DFT results

- ScGa2AlN4 (space group P-4m2), -1% biaxial strain in the (110) plane: PBEsol on HSE06 bands+SOC directionally averaged electron mobility at 300 K 691.3 cm²/Vs, average electron mobility in the strained plane at 300 K 643.6 cm²/Vs, out-of-plane component of the electron mobility μ<sub>n</sub> under in-plane strain (300 K) 786.8 cm²/Vs, one-third of the trace of the hole mobility tensor at 300 K 86.48 cm²/Vs, average hole mobility in the strained plane at 300 K 90.33 cm²/Vs, component of the hole mobility tensor normal to the strained plane at 300 K 78.78 cm²/Vs